DFT results

KORb (F-43m, No. 216) was studied in HSE06+BSE, where its binding energy E_bind of the lowest momentum-direct exciton equals 0.696 eV, its optical gap (lowest bright exciton) equals 2.705 eV, its lowest photon energy hν with α ≥ 10 μm⁻¹ equals 2.554 eV, its reflectivity R(λ = 589 nm) equals 13.54 % and its index of refraction at 589 nm equals 2.165. Within HSE06+BSE, the (100) surface of BaS3 (Aea2) (3.4 Å film) is found to have a binding energy E_bind of the lowest momentum-direct exciton of 1.584 eV and an optical gap (lowest bright exciton) of 1.614 eV. Experimentally, Sc2Ge2O7 (C2/m) has a refractive index of 1.847. thortveitite-type Sc2Ge2O7 (C2/m) was studied in HSE06+BSE, where its binding energy E_bind of the lowest momentum-direct exciton equals 0.958 eV, its optical gap (lowest bright exciton) equals 5.477 eV and its refractive index at 589 nm including excitonic effects equals 1.986. CsBrClF (P63mc) was studied in HSE06+BSE, where its binding energy E_bind of the lowest momentum-direct exciton equals 3.326 eV.